Calculated properties

We ran r2SCAN meta-GGA on SbB<sub>3</sub>As<sub>4</sub> (P-4m2) and found that its cell volume V (Z = 1) is 138.1 Å³ and its volume per atom is 17.26 Å³.
When LiCaRu4As4 (P4mm) is calculated with r2SCAN meta-GGA, the cell volume V is 173.8 Å³ and the number of formula units Z is 1.
When BaSr8Ca4 (I4/m) is calculated with r2SCAN meta-GGA, the cell volume V (26 atoms) is 1377 Å³ and the volume per atom is 52.95 Å³.
We ran r2SCAN meta-GGA on CsHf<sub>10</sub>CoZn<sub>3</sub>Bi<sub>4</sub> (P4mm) and found that its unit cell volume is 468.0 Å³ and its number of formula units Z is 1.
When Sn<sub>2</sub>C<sub>3</sub> (R3m) is calculated with rev-vdW-DF2, the conventional cell volume (hexagonal axes, Z = 6) is 432.1 Å³ and the volume per atom is 14.40 Å³.
We ran SevenNet-l3i5 (machine-learned potential) on WSi2C3 (P3m1) and found that its unit cell volume (12 atoms) is 134.9 Å³.
We ran GFN1-xTB (tight binding) on InGa<sub>2</sub>Al<sub>3</sub>P<sub>6</sub> (Pmm2) and found that its unit cell volume (12 atoms) is 269.4 Å³ and its volume per atom is 22.45 Å³.
We ran DFT (PBEsol) on PtNi3O6 (R3) and found that its cell volume (hexagonal axes) is 285.8 Å³, its number of atoms in the cell is 30 and its volume per atom is 9.525 Å³.
When Hf<sub>3</sub>TiSn<sub>4</sub>O<sub>12</sub> (R-3) is calculated with r2SCAN meta-GGA, the cell volume V (hexagonal axes) is 2101 Å³, the number of formula units Z is 6 and the volume per atom is 17.51 Å³.
When Ba2(O2)F2 (I41md) is calculated with r2SCAN meta-GGA, the unit cell volume is 439.7 Å³ and the number of formula units Z is 4.
We ran r2SCAN+D3(BJ)-ATM on C<sub>20</sub>H<sub>14</sub>N<sub>2</sub> (P-1) and found that its volume of the conventional unit cell (Z = 2) is 645.7 Å³ and its volume per atom is 8.968 Å³.
When α-germanium(II) sulfide is calculated with r2SCAN+rVV10, the cell volume V (8 atoms) is 168.5 Å³.
We ran AM05 on alpha-iron tetraphosphide (P2<sub>1</sub>/c) and found that its unit cell volume (30 atoms) is 418.8 Å³.
When Ag2Mn2TaS6 (C2/m) is calculated with r2SCAN meta-GGA, the volume of the conventional unit cell (22 atoms) is 421.5 Å³.
We ran r2SCAN+SOC on KNa4F5 (R-3m) and found that its volume of the unit cell (hexagonal axes) is 398.9 Å³, its number of formula units Z is 3 and its volume per atom is 13.30 Å³.
We ran DFT (PBEsol) on Ag2CdGeS4 (I-4) and found that its volume of the unit cell is 357.0 Å³, its number of formula units Z is 2 and its volume per atom is 22.31 Å³.